formula, space group, theory, result
cubic Al, Fm-3m, PBEsol+D3(BJ), cell volume 62.48 Å³; number of atoms in the cell 4; volume per atom 15.62 Å³
LaSb3Te7Se2, R3m, DFT (r2SCAN), cell volume (hexagonal axes) 1324 Å³; number of atoms in the cell 39